compound & symmetry & theory & remark & result \\
\hline
tetragonal GaInNa2Se4 & I-4 & PBE0-1/3 & - & volume of the unit cell 455.2 Å³; number of atoms in the cell 16 \\
cubic P2Sn & Pa-3 & SevenNet-0 (machine-learned potential) & - & volume of the unit cell (12 atoms) 260.7 Å³ \\
monoclinic SeSn2Te & Cm & DFT-r2SCAN & - & volume of the unit cell (24 atoms) 734.3 Å³ \\
monoclinic Pb3S3SeSn & Cm & r²SCAN+rVV10 & - & volume of the unit cell 422.3 Å³; number of formula units Z 2 \\
tetragonal As2CuGa3Te2 & P-4m2 & r²SCAN+rVV10 & - & volume of the unit cell 197.0 Å³; number of formula units Z 1 \\
cubic CInMn3 & Pm-3m & MACE-MPA-0 (machine-learned potential) & - & volume of the unit cell 63.40 Å³; number of formula units Z 1 \\
Ba3CaSr4Cd8 & R3m & DFT-PBEsol & - & volume of the unit cell (hexagonal axes) 1826 Å³; number of formula units Z 3 \\
rhombohedral In2PSb & R3m & DFT-PBE & - & volume of the unit cell (hexagonal axes) 375.7 Å³; number of formula units Z 3 \\
Bi3InS6 & P21/m & r²SCAN+rVV10 & - & volume of the unit cell (20 atoms) 507.2 Å³ \\
orthorhombic GdKMnTe3 & Cmcm & r²SCAN+rVV10 & - & volume of the unit cell (Z = 4) 798.7 Å³; volume per atom 33.28 Å³ \\
trigonal Fe2Se6Sr & P-31m & DFT-PBEsol & doubtful: the cell's symmetry or starting geometry may have kept it from a lower structure & volume of the unit cell (Z = 1) 202.8 Å³ \\
rhombohedral Sb3ScSe4Te2 & R3m & DFT (LDA) & - & volume of the unit cell (hexagonal axes) 802.7 Å³; number of formula units Z 3 \\
CdCoF5 & Immm & DFT-r2SCAN & - & volume of the unit cell 199.2 Å³; number of formula units Z 2 \\
monoclinic PtSi2Ti & P2_1/m & DFT-PBE & - & volume of the unit cell 126.4 Å³; number of formula units Z 2 \\
orthorhombic Ta2W3 & Fmmm & PET-MAD-S 1.6 (machine-learned potential) & - & volume of the unit cell (Z = 4) 333.2 Å³ \\
trigonal Cu3Ir4Si2 & P-3m1 & DFT-PBEsol & - & volume of the unit cell (9 atoms) 113.3 Å³ \\
rhombohedral AuScSe2 & R-3m & DFT-PBEsol & - & volume of the unit cell (hexagonal axes) 251.3 Å³; number of atoms in the cell 12 \\
tetragonal Co4IrSi10 & I4/mmm & MACE-MPA-0 (machine-learned potential) & - & volume of the unit cell (30 atoms) 403.9 Å³; volume per atom 13.46 Å³ \\
trigonal Fe3Lu2Mn & P3m1 & DFT-PBE & - & volume of the unit cell 181.7 Å³; number of atoms in the cell 12 \\
monoclinic Al5As2In3P2Sb4 & Cm & PBE+D3 & - & volume of the unit cell 882.9 Å³; number of formula units Z 2; volume per atom 27.59 Å³ \\
monoclinic NiPd2PtSi4 & Pm & DFT-PBE & - & volume of the unit cell 115.7 Å³; number of atoms in the cell 8 \\
Ga2AlP3 & Cmc21 & GFN1-xTB (tight binding) & - & volume of the unit cell (24 atoms) 530.6 Å³ \\
rhombohedral Ga2InZn & R-3m & DFT-HSE06 & - & volume of the unit cell (hexagonal axes) 241.3 Å³; number of atoms in the cell 12; volume per atom 20.11 Å³ \\
orthorhombic BCoFe & Ima2 & HSEsol & - & volume of the unit cell 108.0 Å³; number of formula units Z 4 \\
monoclinic AgAl3Co2 & P2/m & DFT-r2SCAN & - & volume of the unit cell 78.55 Å³; number of formula units Z 1 \\
Sc4GeTe7 & P-3m1 & rev-vdW-DF2 & - & volume of the unit cell (12 atoms) 350.2 Å³ \\
KAuHfTe3 & Cmcm & DFT-r2SCAN & - & volume of the unit cell (24 atoms) 730.1 Å³; volume per atom 30.42 Å³ \\
cubic potassium hexafluorosilicate & - & RPBE & - & volume of the unit cell 630.1 Å³; number of formula units Z 4 \\
tetragonal GaNiPd & P4/nmm & DFT (LDA) & - & volume of the unit cell (6 atoms) 76.95 Å³; volume per atom 12.83 Å³ \\
monoclinic C9H14O5 & P2_1 & r²SCAN+rVV10 & - & volume of the unit cell 464.2 Å³; number of formula units Z 2 \\
monoclinic BiI6Li2Y & P2_1/m & r²SCAN+D4 & - & volume of the unit cell (20 atoms) 752.2 Å³; volume per atom 37.61 Å³ \\
tetragonal AlCoCuRu & P4mm & DFT-PBEsol & - & volume of the unit cell (Z = 1) 48.21 Å³ \\